formula; symmetry; case; functional; remark; m_e* [m0]
Ca2ZnN2; I4/mmm; (001) biaxial strain, ε_∥ = +1.6%, ε_⊥ = 0; PBE; doubtful; 1.30
LiF (lithium fluoride); -; under biaxial strain of +0.5% in the (111) plane; SCAN; -; 0.86
zinc-blende beryllium selenide; -; -; MS2; -; 0.35
VBr2 (vanadium(II) bromide); P-3m1; -; r2SCAN+U+rVV10; -; 3.28
InGaSSe; P3m1; -; PBE+D3(BJ); -; 0.13
K4ZnAs2; R-3m; pressurized to 1.5 GPa; PBEsol; -; 0.24
ordered Cd0.5Zn0.5Se; P-4m2; -; r2SCAN+SOC; -; 0.11
Tl3Bi2I9; P-3m1; -; r2SCAN+rVV10; -; 0.28